Computed values

C$_{10}$H$_{28}$Cl$_{4}$P$_{4}$Si (P$\bar{1}$) by r2SCAN+rVV10 => Pugh's ductility index (B/G) 2.46, longitudinal wave speed c$_{L}$ 3.46 km s⁻¹, transverse speed of sound 1.78 km s⁻¹, Debye-averaged speed of sound 1.99 km s⁻¹, Debye temperature T$_{D}$ 268 K, minimal lattice thermal conductivity (k$_{min}$) 0.80 W/(m K)
Zr-Zn-In compound ZrZnIn (Amm2) by DFT (r2SCAN) => optical absorption per unit volume of a small spherical particle in water between 400 and 700 nm 14 μm²/μm³, optical absorption per unit volume of a small spherical particle in water between 700 and 1350 nm 6.4 μm²/μm³
europium osmium phosphide EuOs$_{2}$P$_{2}$ (I4/mmm), 189Os Mössbauer parameters by DFT (r2SCAN) => osmium isomer shift δ$_{IS}$ (rel. to Ir-189 source) 0.72 mm/s
Cd$_{2}$Zn$_{2}$Se$_{3}$Te (C2), -1% (001) biaxial strain by evGW0@r2SCAN => computed lowest direct bandgap 1.864 eV
Fe-Rh-Pd compound Fe$_{5}$Rh$_{4}$Pd (P4/mmm) by DFT (r2SCAN) => closest Fe–Rh contact distance 2.58 Å, closest Fe–Pd contact distance 2.63 Å
lanthanum manganese phosphide LaMn$_{5}$P$_{3}$ (Cmcm) by DFT (r2SCAN) => density of states at the Fermi level 0.41 per eV per atom
Pd$_{8}$Ge$_{2}$Bi (C2/m) by DFT (r2SCAN) => elastic tensor component C$_{11}$ 148 GPa, elastic tensor component C$_{12}$ 122 GPa, elastic tensor component C$_{13}$ 110 GPa, elastic tensor component C$_{22}$ 189 GPa, elastic tensor component C$_{23}$ 138 GPa, elastic tensor component C$_{33}$ 188 GPa
sodium molybdenum oxide Na$_{2}$Mo$_{2}$O$_{7}$ (Cmce) by hybrid DFT (HSE06) => computed bandgap energy 4.7 eV
MgAgIn (P-62m) by DFT (r2SCAN) => CIELAB lightness L* 91, a* -2, b* (CIELAB color) -2, CIELAB chroma 3
amorphous Hf66Ti28Nb6 oxide by r2SCAN+rVV10 (remark: a learned potential made the glass) => density 7.728 g/cc, E 145.287 GPa, average cation coordination number 6.192, mean nearest-neighbour bond distance 2.055 Å, formation energy per atom (E$_{form}$) -3.563 eV/atom
hafnium sulfide HfS (Fm$\bar{3}$m) by DFT (r2SCAN) => net spin moment 0.0 Bohr magnetons per atom
Mo3PtN (Pm-3m) by DFT (r2SCAN) => bulk modulus B$_{0}$ 302 GPa
iron palladium telluride FePd$_{6}$Te (P4/mmm) by r2SCAN with spin–orbit coupling => upper limit of the energy product 36 kJ/m³, spin-only saturation magnetization μ₀M_s 0.43 T
SmSeO$_{3}$Cl (Pnma) by HLE17 => net spin moment 0.8 Bohr magnetons per atom
AlSb/In$_{0.125}$Al$_{0.875}$As$_{0.375}$Sb$_{0.625}$ heterojunction, pseudomorphic on GaSb(001) by HSE06 with spin–orbit coupling => conduction band offset (second layer relative to the first layer) -0.165 eV, valence band offset (first layer relative to the second layer) 0.104 eV, computed bandgap of the first layer 1.456 eV, computed bandgap of the second layer 1.395 eV
Sc$_{2}$HfSiO$_{7}$ (Cm) by GW (G0W0@PBEsol) => computed widest gap in the density of states around E$_{F}$ 6.580 eV, computed energy gap between occupied and unoccupied states 6.580 eV